Simulation summary

Compound, Symmetry, Method, Result
tetragonal BaCaZn, "I4mm, #107", PET-OMAD-S (machine-learned potential), volume of the conventional unit cell (6 atoms) 205.8 Å³
trigonal Cs2LiCrI6, "P-3m1, #164", r2SCAN+U+rVV10, volume of the conventional unit cell 383.0 Å³; number of formula units Z 1; volume per atom 38.30 Å³
La3MgPd12, P4/mmm, DFT-r2SCAN, volume of the conventional unit cell (Z = 1) 283.8 Å³
orthorhombic NiO2F, "C222_1, #20", DFT-PBEsol, volume of the conventional unit cell (16 atoms) 149.8 Å³